First-principles data

With B1WC, we obtain for trigonal SnGe4Si7 in P3m1 (+3% biaxial strain in the (0001) plane, other dimensions held) a calculated smallest direct gap of 0.603 eV.